Simulation summary

cubic Al3BN4 in P-43m by DFT-LDA -> mean electronic dielectric constant ε∞ 4.793, directionally averaged long-wavelength refractive index 2.189, extraordinary minus ordinary refractive index 0.000
Zn2SnS2Se in P3m1 by GGA-PBEsol (remark: doubtful) -> mean electronic dielectric constant ε∞ 8.673, directionally averaged long-wavelength refractive index 2.945
HfSnO4 in I-4m2 by r2SCAN meta-GGA -> mean electronic dielectric constant ε∞ 3.814, directionally averaged long-wavelength refractive index 1.953, extraordinary minus ordinary refractive index 0.014
cubic barium aluminum niobate in Fm-3m, 1.5 GPa by DFT-LDA -> mean electronic dielectric constant ε∞ 4.983, directionally averaged long-wavelength refractive index 2.232, extraordinary minus ordinary refractive index 0.000
BaSiN2 in I-42d by DFT-LDA -> mean electronic dielectric constant ε∞ 6.229, directionally averaged long-wavelength refractive index 2.496, extraordinary minus ordinary refractive index -0.109
tetragonal Cs4Li4Te3Se in I4mm by r2SCAN+D3(BJ) -> mean electronic dielectric constant ε∞ 4.212, directionally averaged long-wavelength refractive index 2.052, extraordinary minus ordinary refractive index -0.083
monoclinic K2AcAlSe4 in P2/m by r2SCAN meta-GGA (remark: doubtful) -> mean electronic dielectric constant ε∞ 5.251, directionally averaged long-wavelength refractive index 2.292
LiNbO3-type magnesium titanium trioxide in R3c, biaxial ε∥ = +2%, (10-10) plane by r2SCAN+D3(BJ) -> mean electronic dielectric constant ε∞ 4.617, directionally averaged long-wavelength refractive index 2.149; vs experiment: unstrained MgTiO3 (geikielite (hexagonal), R-3): refractive index = 2.19 (mean index)